First-principles data

Task: estimate the r2SCAN+rVV10 result for Cd₂STe (P4̄m2).
Answer: second-order elastic constant C11 77.7 GPa, second-order elastic constant C12 32.4 GPa, second-order elastic constant C13 45.4 GPa, second-order elastic constant C33 59.9 GPa, second-order elastic constant C44 18.8 GPa and second-order elastic constant C66 8.7 GPa

Task: estimate the r²SCAN result for VMnCo2 (Fm-3m).
Answer: volume-specific absorption cross-section σ_abs/V of a small sphere in H₂O (400–700 nm) 7.4 μm²/μm³ and volume-specific absorption cross-section σ_abs/V of a small sphere in H₂O (700–1350 nm) 2.7 μm²/μm³

Task: estimate the r²SCAN result for intermetallic La₂NiGa₇ (I4₁md).
Answer: heat of formation -0.66 eV/atom

Task: estimate the r2SCAN+rVV10 result for C₁₅H₁₄F₂N₂O (P2₁2₁2).
Answer: E_above_hull 231 meV atom⁻¹, cohesive energy E_c 5.02 eV/atom and theoretical density 1.45 g/cm³

Q: What does r2SCAN with HSE06 band edges give for antisite Sn on the Bi sublattice in bismuth tin oxide (Bi₁₂SnO₂₀) (I23) (in the growth environment that most promotes this defect)?
A: The energy of formation for net charge 0 with the electron chemical potential at the VBM is 1.91 eV and the energy of formation for net charge -1 with the electron chemical potential at the VBM is 3.75 eV.

Q: What does SevenNet-0 (machine-learned potential) give for the intermetallic VRh₃ (111) surface (Pm3̄m) (4.3 Å thick)?
A: The surface formation energy is 1.76 J/m^2.

Task: estimate the LDA result for gallium vanadium sulfide (GaV₄S₈) (F4̄3m).
Answer: isotropic modulus of rigidity 55.1 GPa, polycrystalline elastic modulus E 139 GPa, Poisson's ratio (polycrystalline average) 0.263, elastic constant C11 160 GPa, elastic constant C12 67.4 GPa and elastic constant C13 67.4 GPa

Q: What does r2SCAN with HSE06 band edges give for Al incorporated on the Si sublattice in orthorhombic distrontium silicide (in the growth environment that most promotes this defect)?
A: The energy of formation for net charge +1 with the electron chemical potential at the VBM is 0.27 eV, the energy of formation for net charge 0 with the electron chemical potential at the VBM is 0.48 eV and the energy of formation for net charge -1 with the electron chemical potential at the VBM is 1.08 eV.

Q: What does DD-r2SCANH with spin-orbit coupling give for spinel zinc indate (Fd3̄m)?
A: The calculated bandgap is 3.92 eV.

Task: estimate the GGA-PBEsol result for the neutral Sb vacancy (next to 2 Al and 2 Ga) in gallium aluminum antimonide (Ga₃AlSb₄) (P4̄m2) (32-atom supercell, referenced to the pure elements).
Answer: formation energy E_f 2.96 eV

Task: estimate the r²SCAN result for Ba₃C₃IrN₃ (P6₃/m).
Answer: EFG tensor eigenvalue V_zz for Ba 10.2 ×10²¹ V/m², electric field gradient asymmetry η at the barium nucleus 0.39, Ba NQCC (absolute value) 58.1 MHz, highest-frequency Ba NQR line 29.8 MHz and electric field gradient asymmetry η at the carbon nucleus 0.13

Task: estimate the r2SCAN with HSE06 band edges result for Al on Mg's site in Ag2MgSiSe3S (Cm) (in the growth that favours it most) (remark: further charges may be stable).
Answer: energy of formation for net charge +1 with the electron chemical potential at the VBM -0.21 eV and energy of formation for net charge -1 with the electron chemical potential at the VBM 3.65 eV

Task: estimate the r²SCAN result for LaIr2Zn4 (P42/mnm).
Answer: EFG tensor eigenvalue V_zz for La -7.96 ×10²¹ V/m², electric field gradient asymmetry η at the lanthanum nucleus 0.60, La NQCC (absolute value) 39.7 MHz, highest-frequency La NQR line 8.18 MHz, EFG tensor eigenvalue V_zz for Zn 7.29 ×10²¹ V/m² and electric field gradient asymmetry η at the zinc nucleus 0.48

Task: estimate the GGA-PBEsol result for a (112̄0)-oriented surface of Zr₃N₄ (zirconium(IV) nitride) (R3̄m) (5.1 Å thick).
Answer: conduction band minimum below the vacuum level 2.62 eV

Q: What does r2SCAN+rVV10 give for rhombohedral TlBiS₂(0001)/rhombohedral NaInSe₂(011̄2)?
A: The ideal work of separation is 0.361 J/m^2, the minimum atom–atom distance between film and substrate is 3.54 Å and the interface dipole barrier is -1.20 eV.

Task: estimate the r²SCAN result for barium gallium oxide (Ba₃GaO₅) (I4/mcm).
Answer: heat of formation -2.52 eV/atom